Within r2SCAN with HSE06's shift, a-SiCNH (atomic ratio Si:C:N:H = 64:8:5:23, 2.295 g/cm3) (remark: a learned potential made the glass; this method failed a lab check: refractive index) is found to have an index of refraction (n) for 633 nm light of 3.662.

Within r2SCAN+rVV10, MnInGaS4 (space group R3m) is found to have a net spin moment of 0.0 Bohr magnetons per atom.

Within TASK, the AgSn2As3(010) surface (space group #9) (19.2 Å film) is found to have a vacuum work function of 4.4 eV.

A S-on-B antisite defect (S_B) in chalcopyrite CuBS2 was studied in r2SCAN with HSE06 band edges, where its (1−/2−) defect level above the top of the valence band equals 2.04 eV, its (1−/2−) defect level below the bottom of the conduction band equals 0.73 eV, its (2−/3−) defect level above the top of the valence band equals 2.52 eV and its (2−/3−) defect level below the bottom of the conduction band equals 0.24 eV.

Within DFT (r2SCAN), Sr3La4O9 (space group #9) (remark: signs depend on the cell's orientation) is found to have an electronic contribution to the Pockels coefficient r11 of 0.44 pm/V, an electronic contribution to the Pockels coefficient r13 of 0.03 pm/V, an electronic contribution to the Pockels coefficient r33 of 0.17 pm/V, an electronic contribution to the Pockels coefficient r31 of -0.05 pm/V, an electronic contribution to the Pockels coefficient r62 of -0.07 pm/V and an electronic contribution to the Pockels coefficient r21 of -0.07 pm/V.

K2NiCl4 (space group #123) was studied in DFT (LDA), where its elastic stiffness c33 equals 33.53 GPa, its elastic stiffness c44 equals 12.44 GPa, its polycrystalline Poisson's ratio ν (Hill average) equals 0.255, its polycrystalline longitudinal sound velocity equals 3.705 km s⁻¹, its transverse elastic wave velocity in the polycrystal equals 2.124 km s⁻¹ and its Debye temperature from elastic wave velocities equals 239.4 K.

RuPd (space group P4/nmm) was studied in DFT (r2SCAN), where its electric field gradient Vzz at Ru equals 0.78 ×10²¹ V/m², its EFG asymmetry parameter η at the Ru site equals 0.00, its Ru NQCC (absolute value) equals 8.65 MHz, its maximum ruthenium nuclear quadrupole resonance (NQR) frequency equals 2.59 MHz, its electric field gradient Vzz at Pd equals 2.25 ×10²¹ V/m² and its EFG asymmetry parameter η at the Pd site equals 0.00.

Within r2SCAN+rVV10 shifted to the HSE06 gap, C4H8N2O2S (space group #2) is found to have a principal refractive index at 589 nm (21° from b) of 1.55, an index of refraction at 32° to the a-axis for a wavelength of 589 nm of 1.94 and a n at 589 nm along the indicatrix axis 15° from the crystallographic c axis of 2.26.

Within DFT (r2SCAN), Hf9ZrInGa3C6Sb (space group #156) is found to have a bulk modulus B0 of 140 GPa.

Within hybrid DFT (HSE06), MgPdCu2H4 (space group #121) is found to have a net spin moment of 0.0 Bohr magnetons per atom.

Within DFT (r2SCAN), Sc2PtAuGe2 (space group P3m1) is found to have a shear modulus G of 50.9 GPa, a Young's modulus of 134 GPa, a ν of 0.32, a calculated density of 9.60 g/cm3, a bulk modulus (K) of 121 GPa and a Ranganathan–Ostoja-Starzewski anisotropy index of 0.60.

Within DFT-PBEsol, BaY3Pd (space group #221) is found to have a minimum optical phonon frequency ω_min at the Γ point (imaginary modes negative) of 17.61 cm^-1.

Fd-3m YPt2 (110) on a F-43m GaSb (110) substrate was studied in r2SCAN+rVV10, where its minimum atom–atom distance between film and substrate equals 2.44 Å and its interface dipole Δ equals -0.0376 eV.

Within DFT (r2SCAN), MgPd2In3 (space group Cmcm) is found to have a bulk modulus B0 of 72 GPa.

Within DFT (r2SCAN), NiPdSn (space group #11) is found to have a Pd NQCC (absolute value) of 108 MHz, a maximum palladium nuclear quadrupole resonance (NQR) frequency of 31.6 MHz, an electric field gradient Vzz at Sn of -6.54 ×10²¹ V/m² and an EFG asymmetry parameter η at the Sn site of 0.40.

Ni6Sb2P (space group #189) was studied in DFT (r2SCAN), where its number of 3d electrons per nickel atom in filled states equals 8.9, its occupied Ni 3d band center relative to the Fermi level equals -2.36 eV, its number of 5s electrons per antimony atom in filled states equals 1.7, its occupied Sb 5s band center relative to the Fermi level equals -10.79 eV, its number of 5p electrons per antimony atom in filled states equals 3.7 and its occupied Sb 5p band center relative to the Fermi level equals -4.76 eV.

I4/mcm Mo5Si3 (101) on an I4/mmm TiAl3 (112) substrate was studied in r2SCAN+rVV10, where its interfacial work of separation equals 3.71 J/m2, its minimum atom–atom distance between film and substrate equals 2.54 Å and its contact potential difference (CPD) equals 0.20 eV.

MnTeF (space group #156) (on the lattice of MnSeF) was studied in r2SCAN+rVV10, where its minimum optical phonon frequency ω_min at the Γ point (imaginary modes negative) equals 118.9 cm^-1.

Within PET-OMAD-S (machine-learned potential), Ag5Pd (space group #189) (on the lattice of Ag5In) is found to have a minimum optical phonon frequency ω_min at the Γ point (imaginary modes negative) of 68.65 cm^-1.

two-layer pseudowollastonite (CaSiO3) (space group #15) was studied in DFT (r2SCAN), where its number of 3p electrons per silicon atom in filled states equals 0.9, its Si 3p-band center vs. VBM (occupied states) equals -3.92 eV, its number of 2p electrons per oxygen atom in filled states equals 5.2 and its O 2p-band center vs. VBM (occupied states) equals -2.18 eV.

Within r2SCAN+rVV10, RbLiZnTe2 (space group #119) is found to have an n-type DOS effective mass of 0.21 m0, an effective DOS Nc (T = 300 K) of 2.4e+18 cm⁻³, an energy difference between the first and second conduction bands of 1.07 eV, an effective hole mass of 0.95 m0, a mh* (DOS) of 7.5 m0 and a VB effective density of states at 300 K of 5.1e+20 cm⁻³.

Within DFT (LDA), MnFe2MgN (space group P4/mmm) is found to have a D(E) averaged from about 0.2 eV below to about 0.2 eV above EF of 0.922 states/eV per atom, a spin polarization near the Fermi level of -12.40 % and a largest local spin magnetic moment μ_spin of 1.290 μB.

Within hybrid DFT (HSE06), Zn3Al5 (space group Cmmm) (remark: without LO-TO splitting) is found to have a highest phonon wavenumber at q = 0 (without LO–TO splitting) of 305 cm^-1.

Within r2SCAN + spin-orbit coupling, Sr3PBr3 (space group #214) is found to have a r²SCAN energy gap with spin-orbit interaction of 2.25 eV.

Within r2SCAN with HSE06 band edges, V on Nb's site in CuNbS3 (space group Pnma) is found to have a (0/1−) defect level above the top of the valence band of 0.73 eV and a (0/1−) defect level below the bottom of the conduction band of 0.28 eV.

Within r2SCAN with HSE06 band edges, As vacancy in Zn2SnSiAs4 (space group I-4) (in the growth that favours it most) (remark: further charges may be stable) is found to have a formation energy for EF in the middle of the band gap of 1.83 eV.

Within DFT (r2SCAN), NaLuMo2O8 (space group #82) is found to have an electric field gradient Vzz at Na of -0.34 ×10²¹ V/m², an EFG asymmetry parameter η at the Na site of 0.00, a Na NQCC (absolute value) of 0.858 MHz, a maximum sodium nuclear quadrupole resonance (NQR) frequency of 0.429 MHz, an electric field gradient Vzz at Lu of -6.67 ×10²¹ V/m² and an EFG asymmetry parameter η at the Lu site of 0.00.

Within r2SCAN+rVV10, Co2TeSeBr2 (space group #25) is found to have a number of 3d electrons per cobalt atom in filled states of 7.8, an occupied Co 3d band center relative to the Fermi level of -1.58 eV, a number of 5s electrons per tellurium atom in filled states of 1.8, an occupied Te 5s band center relative to the Fermi level of -11.74 eV, a number of 5p electrons per tellurium atom in filled states of 4.1 and an occupied Te 5p band center relative to the Fermi level of -3.60 eV.

Within DFT (r2SCAN), La2FeAgN (space group P4/mmm) is found to have an enthalpy of formation of -0.6 eV atom⁻¹.

Within r2SCAN+rVV10 with HSE06 band edges, P63/mmc BN(0001) on P41212 SiO2(101) is found to have a valence band offset ΔEv (positive if lower in SiO2) of 2.54 eV and a conduction band offset ΔEc (positive if lower in SiO2) of 0.50 eV.

Ag2SnSeS2 (space group #36) was studied in r2SCAN+rVV10, where its electric field gradient Vzz at S equals 12.5 ×10²¹ V/m², its EFG asymmetry parameter η at the S site equals 0.06, its S NQCC (absolute value) equals 20.9 MHz and its maximum sulfur nuclear quadrupole resonance (NQR) frequency equals 10.5 MHz.

Within DFT (r2SCAN), ZrCoAl4 (space group #51) is found to have an unscreened Drude plasma energy of 3.00 eV, a lowest bare plasma energy over all polarisations of 2.14 eV, a ħω of the lowest plasmon of 16.63 eV, a quasi-static Q_LSPR (−ε1/ε2) at 633 nm of 0.03, a total solar absorptance of an opaque surface of 43 % and a daylight transmission at 10 nm thickness of 22 %.